First-principles data

monoclinic Sr₂NiSbO₆ (C2/m, No. 12)
functional: r²SCAN+U
volume of the unit cell (Z = 2): 244.0 Å³

Zr6SiAs2 (P-62m)
functional: DFT (PBEsol)
volume of the unit cell (Z = 1): 173.5 Å³

Rb3Pb2I2Br5 (I4/mmm)
functional: r²SCAN+rVV10
volume of the unit cell (24 atoms): 1013 Å³

Ti3VC2N2 (R3m)
functional: DFT (PBEsol)
volume of the unit cell (hexagonal axes): 224.2 Å³
number of atoms in the cell: 24